Computed values

We ran r2SCAN+U on Mg(VO)2(PO4)2 [C2/m] and found that its energy above the hull (EAH) is 33 meV/atom and its density is 3.16 g cm⁻³.

We ran r2SCAN+rVV10 on KCeZnTe3 [Cmcm] and found that its energy above the hull (EAH) is 20 meV/atom, its cohesive energy of the solid is 3.68 eV atom⁻¹, its density is 5.08 g cm⁻³ and its formation enthalpy with spin-orbit coupling is -1.261 eV atom⁻¹.

When AcAlRuO6 [P-31c] is calculated with r2SCAN, the energy above the hull (EAH) is 26 meV/atom, the cohesive energy of the solid is 5.79 eV atom⁻¹, the density is 6.31 g cm⁻³ and the formation enthalpy with spin-orbit coupling is -2.401 eV atom⁻¹.

We ran r2SCAN on Cs2PuO4 [I4/mmm] and found that its energy above the hull (EAH) is 0.0 meV/atom, its cohesive energy of the solid is 4.74 eV atom⁻¹, its density is 6.68 g cm⁻³ and its formation enthalpy with spin-orbit coupling is -2.510 eV atom⁻¹.

We ran r2SCAN+U on BaMnTcO6 [P312] and found that its energy above the hull (EAH) is 68 meV/atom and its density is 5.00 g cm⁻³.

We ran r2SCAN on Ca2NiPtO6 [C2/m] and found that its energy above the hull (EAH) is 103 meV/atom, its cohesive energy of the solid is 4.91 eV atom⁻¹, its density is 6.55 g cm⁻³ and its formation enthalpy with spin-orbit coupling is -1.770 eV atom⁻¹.

When RbMgI3 [Pnma] is calculated with r2SCAN+rVV10, the energy above the hull (EAH) is 0.0 meV/atom, the cohesive energy of the solid is 2.83 eV atom⁻¹, the density is 4.40 g cm⁻³ and the formation enthalpy with spin-orbit coupling is -1.417 eV atom⁻¹.

We ran r2SCAN on MgCd2S3 [Imm2] and found that its energy above the hull (EAH) is 12 meV/atom, its cohesive energy of the solid is 3.21 eV atom⁻¹ and its density is 3.91 g cm⁻³.

We ran r2SCAN on Cs2BaBe2F8 [R-3m] and found that its energy above the hull (EAH) is 22 meV/atom, its cohesive energy of the solid is 4.97 eV atom⁻¹ and its density is 4.40 g cm⁻³.

When LiBiMo2O8 [I-4] is calculated with r2SCAN, the energy above the hull (EAH) is 9 meV/atom, the cohesive energy of the solid is 5.18 eV atom⁻¹, the density is 5.81 g cm⁻³ and the formation enthalpy with spin-orbit coupling is -1.976 eV atom⁻¹.

When BaAgCrTe3 [P21/m] is calculated with r2SCAN+rVV10, the energy above the hull (EAH) is 29 meV/atom, the cohesive energy of the solid is 3.67 eV atom⁻¹, the density is 6.54 g cm⁻³ and the formation enthalpy with spin-orbit coupling is -0.888 eV atom⁻¹.

When Sr14Al8Ge3 [R-3] is calculated with r2SCAN, the energy above the hull (EAH) is 0.0 meV/atom, the cohesive energy of the solid is 3.03 eV atom⁻¹ and the density is 3.32 g cm⁻³.